Simulation summary

DFT-PBE predicts that ordered Sc₀.₅Ga₀.₅N (R3̄m, rhombohedral) has a volume of the conventional unit cell (hexagonal axes, 24 atoms) of 254.9 Å³ and a volume per atom of 10.62 Å³.

r2SCAN+rVV10 gives BiAsS₃ (P2₁/c, monoclinic) a volume of the conventional unit cell (Z = 8) of 956.8 Å³ and a volume per atom of 23.92 Å³.

DFT-PBEsol gives intermetallic Pd₂CuSn (Pmmn, orthorhombic) a volume of the conventional unit cell of 120.6 Å³ and a number of atoms in the cell of 8.

DFT (r2SCAN) gives intermetallic Mg₃BeGa₅ (P6̄2m, hexagonal) a volume of the conventional unit cell of 152.7 Å³ and a number of atoms in the cell of 9.

SevenNet-l3i5 (machine-learned potential) gives tetragonal SrSnO3 (I4/mcm) a volume of the conventional unit cell of 275.3 Å³, a number of atoms in the cell of 20 and a volume per atom of 13.77 Å³.

vdW-DF2 gives IrO₂ (iridium oxide) (P4₂/mnm, tetragonal) a volume of the conventional unit cell of 69.75 Å³, a number of formula units Z of 2 and a volume per atom of 11.62 Å³.

DFT (r2SCAN) predicts that the lithium calcium arsenide Li₄CaAs₂ (R3̄m, rhombohedral) has a volume of the conventional unit cell (hexagonal axes, Z = 3) of 376.5 Å³.

SevenNet-0+D3(BJ) (machine-learned potential) predicts that ordered W₀.₅Mo₀.₅Se₂ (Pm, monoclinic) has a volume of the conventional unit cell of 120.5 Å³, a number of atoms in the cell of 6 and a volume per atom of 20.08 Å³.

DFT (r2SCAN) predicts that ZrGe (Fm-3m) has a volume of the conventional unit cell (8 atoms) of 163.8 Å³.

DFT-PBEsol predicts that CdHgSe2 (Cm) has a volume of the conventional unit cell of 456.0 Å³ and a number of atoms in the cell of 16.

PET-MAD-S 1.6 (machine-learned potential) gives C₂NbMo₃ (P3̄m1, trigonal) a volume of the conventional unit cell (Z = 2) of 154.8 Å³.

rVV10 predicts that Hg₄Si₃GeTe₄ (P3m1, trigonal) has a volume of the conventional unit cell of 343.9 Å³ and a number of formula units Z of 1.

r2SCAN0 predicts that USi₃ (uranium trisilicide) (Pm3̄m, cubic) has a volume of the conventional unit cell of 66.24 Å³ and a number of atoms in the cell of 4.

hybrid DFT (HSE06) predicts that Fe3Ge (Pm-3n) has a volume of the conventional unit cell (8 atoms) of 102.3 Å³.

vdW-DF gives intermetallic IrRh (P4/mmm, tetragonal) a volume of the conventional unit cell (2 atoms) of 29.65 Å³ and a volume per atom of 14.82 Å³.

rev-vdW-DF2 gives the praseodymium neodymium nitride Pr₃Nd₂N₄ (P3̄m1, trigonal) a volume of the conventional unit cell (9 atoms) of 176.0 Å³.